Simulation summary

Crystal  Space group  System  Theory  Remark  Result
Rb2K2CdP2  R-3m  (11-20) surface, 14.5 Å film  DFT-r2SCAN  -  surface energy per unit area 0.3 J/m^2
Pd5Au  Cmmm  -  DFT-r2SCAN  -  mean atomic volume 15 A^3/atom
Zn4P6ON12  I-43m  -  DFT-r2SCAN  signs depend on the cell's orientation  frequency-doubling coefficient d14 2.93 pm/V
Ti2TaIn  P4/mmm  -  DFT-r2SCAN  -  3d-projected electron count per Ti site in the occupied bands 2.9; barycentre of the filled part of the Ti 3d band referenced to the Fermi energy -1.25 eV; 5d-projected electron count per Ta site in the occupied bands 4.1; barycentre of the filled part of the Ta 5d band referenced to the Fermi energy -1.42 eV; 5s-projected electron count per In site in the occupied bands 1.2; barycentre of the filled part of the In 5s band referenced to the Fermi energy -6.04 eV